First-principles data

Within r²SCAN, MgLa2SiSe6 (space group R-3, No. 148) is found to have a volume of the unit cell (hexagonal axes, 30 atoms) of 733.9 Å³.
Cu6ZnO8 (space group Fm-3m) was studied in r²SCAN, where its volume of the unit cell equals 732.0 Å³, its number of atoms in the cell equals 60 and its volume per atom equals 12.20 Å³.
AgIn3As2Te2 (space group P-4m2) was studied in r²SCANh, where its volume of the unit cell equals 247.6 Å³, its number of atoms in the cell equals 8 and its volume per atom equals 30.95 Å³.
Within MACE-MPA-0 (machine-learned potential), TaPd2 (space group Cmcm, No. 63) (remark: doubtful) is found to have a volume of the unit cell (Z = 4) of 193.7 Å³.
Within PET-OMat-S (machine-learned potential), MnFe3PtPd (space group Pmm2, No. 25) is found to have a volume of the unit cell of 76.32 Å³, a number of formula units Z of 1 and a volume per atom of 12.72 Å³.
Within r²SCAN, NaLa2Th2Pa (space group P-3m1, No. 164) is found to have a volume of the unit cell (Z = 1) of 197.3 Å³ and a volume per atom of 32.88 Å³.
Within r²SCAN, MgCo2Ga3 (space group Cmcm) is found to have a volume of the unit cell of 367.4 Å³ and a number of formula units Z of 4.
RbCd2Sb2 (space group P-3m1, No. 164) was studied in r²SCAN+rVV10, where its volume of the unit cell (Z = 1) equals 167.3 Å³.
Within rev-vdW-DF2, Hg3S2Se (space group C2/c, No. 15) is found to have a volume of the unit cell (24 atoms) of 617.1 Å³.
Ti2N (space group P-3m1, No. 164) was studied in PET-OMat-S (machine-learned potential), where its volume of the unit cell (Z = 1) equals 37.52 Å³ and its volume per atom equals 12.51 Å³.
Within GGA-PBEsol, InGaNAs (space group Pmc2_1, No. 26) is found to have a volume of the unit cell (Z = 2) of 148.4 Å³.
Within GGA-PBEsol, Au12Pb3Sb (space group Fmm2, No. 42) is found to have a volume of the unit cell (64 atoms) of 1290 Å³.
AgScMoO5 (space group C2/c) was studied in r²SCAN, where its volume of the unit cell (32 atoms) equals 462.4 Å³ and its volume per atom equals 14.45 Å³.
Ba4MgAl (space group P4/mmm, No. 123) was studied in SCAN+rVV10, where its volume of the unit cell equals 278.2 Å³ and its number of atoms in the cell equals 6.
Within MEAM (force field), Fe7Co2 (space group P-3m1, No. 164) is found to have a volume of the unit cell of 104.7 Å³ and a number of formula units Z of 1.
Within PET-MAD-S 1.6 (machine-learned potential), Al4Te3SSe2 (space group Cm, No. 8) is found to have a volume of the unit cell of 636.3 Å³ and a number of atoms in the cell of 20.
CaCuAl2 (space group Cmcm) was studied in r²SCAN, where its volume of the unit cell (Z = 4) equals 307.0 Å³ and its volume per atom equals 19.19 Å³.
La6Bi3PS2 (space group C2/m) was studied in PET-MAD-S 1.6 (machine-learned potential), where its volume of the unit cell (Z = 2) equals 747.0 Å³.
Within r²SCAN, C15 LaRh2 is found to have a volume of the unit cell (24 atoms) of 447.6 Å³.
Within GGA-PBEsol, MgHg3SeSTe2 (space group Pm, No. 6) is found to have a volume of the unit cell (8 atoms) of 241.1 Å³.
GaAl2N3 (space group I-4m2, No. 119) was studied in DFT-LDA, where its volume of the unit cell equals 128.2 Å³ and its number of atoms in the cell equals 12.
Ca3ThTl2Pb6 (space group P-3m1, No. 164) was studied in r²SCAN+rVV10, where its volume of the unit cell equals 369.5 Å³ and its number of atoms in the cell equals 12.
Within r²SCAN, Ga2PSb (space group Cm, No. 8) is found to have a volume of the unit cell of 387.2 Å³ and a number of formula units Z of 4.
Cs2O (space group R-3m, No. 166) was studied in GGA-PBE, where its volume of the unit cell (hexagonal axes) equals 351.9 Å³ and its number of atoms in the cell equals 9.